DFT results

## glassy Zn0.79Hf0.21O1.21
r2SCAN with HSE06's shift results
remark: a learned potential made the glass
n(633 nm): 2.034